Calculated properties

DFT-PBEsol predicts that a (001)-oriented surface of HfVGe (#129) (film 14.4 angstroms in thickness) has a surface formation energy of 2.5 J m-2.